Computed values

Calculations on Co$_{3}$NiO$_{8}$Pb (C2/m) with r2SCAN+U yield an energy above hull of 78 meV/atom, a density of 6.36 g/cm³ and a formation energy with spin-orbit coupling of -1.048 eV/atom.
With r2SCAN+U+rVV10, we obtain for Br$_{5}$CaMnTl (C2/c) an energy above hull of 64 meV/atom, a density of 4.30 g/cm³ and a formation energy with spin-orbit coupling of -1.498 eV/atom.
With DFT-r2SCAN, we obtain for Ca$_{3}$Co$_{2}$H$_{12}$ (P-3m1) an energy above hull of 0.0 meV/atom, a cohesive energy of 3.07 eV/atom and a density of 2.69 g/cm³.
Calculations on Ca$_{2}$O$_{8}$PaPu (Cmmm) with DFT-r2SCAN yield an energy above hull of 68 meV/atom, a cohesive energy of 6.21 eV/atom, a density of 6.37 g/cm³ and a formation energy with spin-orbit coupling of -3.224 eV/atom.
With r2SCAN+U, we obtain for Al$_{2}$FeO$_{8}$Te (Cmmm) an energy above hull of 90 meV/atom, a density of 5.33 g/cm³ and a formation energy with spin-orbit coupling of -2.118 eV/atom.
With r2SCAN+rVV10, we obtain for Cl$_{6}$FrNb (C2/c) an energy above hull of 0.0 meV/atom, a density of 3.80 g/cm³ and a formation energy with spin-orbit coupling of -1.842 eV/atom.
Calculations on Ba$_{2}$CoH$_{6}$Li (P-3m1) with DFT-r2SCAN yield an energy above hull of 25 meV/atom, a cohesive energy of 2.98 eV/atom and a density of 4.56 g/cm³.
With r2SCAN+rVV10, we obtain for C$_{26}$H$_{34}$Br$_{4}$Ru$_{2}$ (P-1) an energy above hull of 81 meV/atom, a cohesive energy of 4.65 eV/atom and a density of 2.19 g/cm³.
Calculations on LiO$_{4}$ScV (Imma) with r2SCAN+U yield an energy above hull of 68 meV/atom and a density of 3.59 g/cm³.
With r2SCAN+rVV10, we obtain for Cd$_{2}$S$_{4}$Si (I-42m) an energy above hull of 7 meV/atom, a cohesive energy of 3.61 eV/atom and a density of 3.73 g/cm³.
With r2SCAN+rVV10, we obtain for C$_{22}$H$_{18}$N$_{2}$O$_{4}$ (P-1) an energy above hull of 192 meV/atom, a cohesive energy of 5.24 eV/atom and a density of 1.45 g/cm³.
Calculations on Sr2CmOsO6 (P21/c) with DFT-r2SCAN yield an energy above hull of 0.0 meV/atom, a cohesive energy of 5.89 eV/atom, a density of 8.24 g/cm³, a net moment of 4 μB per formula unit and a formation energy with spin-orbit coupling of -2.637 eV/atom.
With DFT-r2SCAN, we obtain for K$_{2}$O$_{12}$Te$_{3}$Zr (R-3m) an energy above hull of 0.0 meV/atom, a cohesive energy of 4.42 eV/atom, a density of 4.53 g/cm³ and a formation energy with spin-orbit coupling of -1.729 eV/atom.
With r2SCAN+rVV10, we obtain for C$_{15}$H$_{20}$O$_{3}$ (P2$_{1}$) an energy above hull of 170 meV/atom, a cohesive energy of 4.70 eV/atom and a density of 1.28 g/cm³.
Calculations on Sr2NiWO6 (I4/m) with r2SCAN+U yield an energy above hull of 0.0 meV/atom and a density of 6.94 g/cm³. In the lab, Sr2NiWO6 (tetragonal double perovskite, I4/m) shows a density of 6.97 g/cm³ (powder, nanostructure, 292 K, X-ray density, nanocrystalline, 49 nm crystallites, XRD Rietveld refinement).
With r2SCAN+rVV10, we obtain for NH4NaS (R-3m) an energy above hull of 17 meV/atom, a cohesive energy of 3.17 eV/atom and a density of 1.41 g/cm³.